First-principles data

PBE+D3(BJ) gives a free-standing 2D crystal of tungsten disulfide [P6$_3$/mmc] (3-layer slab) an energy of cleavage of 0.59 J/m^2.

rVV10 predicts that a sheet of VMoO5 [P4/n] (1 layer) has an energy of cleavage of 0.64 J/m^2.

LDA gives a sheet of C [R-3m] (4 layers) an energy of cleavage of 0.21 J/m^2.

LDA predicts that a free-standing 2D crystal of germanium telluride [Ibam] (2-layer slab) has an energy of cleavage of 0.14 J/m^2.